LAK predicts that tetragonal Mo-Rh compound MoRh (space group No. 123) has a volume of the conventional unit cell (2 atoms) of 30.25 Å³.
DFT-PBEsol gives tetragonal Li₂Na₂SeTe (space group No. 99) a conventional cell volume of 140.5 Å³ and a number of formula units Z of 1.